## CaY3Pd12 in P4/mmm
r2SCAN meta-GGA results
N(E$_{F}$): 0.49 per eV per atom

## Co$_{7}$Pd in Fm$\bar{3}$m
r2SCAN meta-GGA results
N(E$_{F}$): 0.78 per eV per atom

## Ba$_{2}$ScHfSe$_{6}$ in Fm$\bar{3}$m
r2SCAN+rVV10 results
N(E$_{F}$): 0.36 per eV per atom

## Au3GaSb in P21/m
r2SCAN meta-GGA results
N(E$_{F}$): 0.31 per eV per atom

## Y$_{2}$ScPtAu$_{2}$In$_{3}$ in Amm2
r2SCAN meta-GGA results
N(E$_{F}$): 0.44 per eV per atom

## HoAu in Pm$\bar{3}$m
r2SCAN meta-GGA results
N(E$_{F}$): 0.46 per eV per atom

## Ba3Sr6Ca in P21/m
r2SCAN meta-GGA results
N(E$_{F}$): 0.46 per eV per atom

## V$_{2}$Pt$_{9}$Ga in P4/mmm
r2SCAN meta-GGA results
N(E$_{F}$): 0.60 per eV per atom

## TiTaCrMn in F$\bar{4}$3m
r2SCAN meta-GGA results
N(E$_{F}$): 0.90 per eV per atom

## Zr$_{2}$AgAu in P4mm
r2SCAN meta-GGA results
N(E$_{F}$): 0.52 per eV per atom

## HfTiRu2 in Fm-3m
r2SCAN meta-GGA results
N(E$_{F}$): 0.16 per eV per atom

## ScZrRh in Cmcm
r2SCAN meta-GGA results
N(E$_{F}$): 0.68 per eV per atom

## Y$_{2}$Al$_{3}$Ge$_{2}$ in C2/m
r2SCAN meta-GGA results
N(E$_{F}$): 0.30 per eV per atom

## La2Rh3SnGe4 in P-4m2
r2SCAN meta-GGA results
N(E$_{F}$): 0.40 per eV per atom

## Gd$_{3}$Mg$_{3}$AuTl$_{2}$ in P$\bar{6}$2m
r2SCAN meta-GGA results
N(E$_{F}$): 0.42 per eV per atom

## Heusler Co$_{2}$VAl
r2SCAN meta-GGA results
N(E$_{F}$): 0.28 per eV per atom

## Pu2NaCs3Br9 in P-3m1
r2SCAN+U results
N(E$_{F}$): 0.44 per eV per atom

## CaPd$_{2}$Al$_{3}$ in Cmcm
r2SCAN meta-GGA results
N(E$_{F}$): 0.39 per eV per atom

## Sr2Cu2ZnAl in Ibam
r2SCAN meta-GGA results
N(E$_{F}$): 0.69 per eV per atom

## Mn$_{3}$RuN in Pmmm
r2SCAN meta-GGA results
N(E$_{F}$): 0.54 per eV per atom

## Ag$_{3}$Zn$_{8}$Ga$_{2}$ in R$\bar{3}$m
r2SCAN meta-GGA results
N(E$_{F}$): 0.28 per eV per atom

## Y2Pt4Zn5 in Fmmm
r2SCAN meta-GGA results
N(E$_{F}$): 0.35 per eV per atom

## Ag$_{5}$F in Cm
r2SCAN meta-GGA results
N(E$_{F}$): 0.23 per eV per atom

## HfZr$_{2}$Al in P4/mmm
r2SCAN meta-GGA results
N(E$_{F}$): 0.98 per eV per atom

## Hf$_{2}$ZrN in Cmmm
r2SCAN meta-GGA results
N(E$_{F}$): 0.40 per eV per atom

## Nb$_{6}$PtSn in Pm$\bar{3}$
r2SCAN meta-GGA results
N(E$_{F}$): 1.33 per eV per atom

## Sr$_{2}$AgGa$_{3}$ in Pmm2
r2SCAN meta-GGA results
N(E$_{F}$): 0.29 per eV per atom

## YNi5Al in Pnma
r2SCAN meta-GGA results
N(E$_{F}$): 0.66 per eV per atom

## Sc5MgNi6 in Immm
r2SCAN meta-GGA results
N(E$_{F}$): 0.60 per eV per atom

## MgHfIn$_{2}$ in P4/mmm
r2SCAN meta-GGA results
N(E$_{F}$): 0.44 per eV per atom

## Ca$_{2}$Ag$_{7}$Zn in P$\bar{4}$m2
r2SCAN meta-GGA results
N(E$_{F}$): 0.39 per eV per atom

## Hf$_{2}$PdZn$_{16}$ in R3m
r2SCAN meta-GGA results
N(E$_{F}$): 0.27 per eV per atom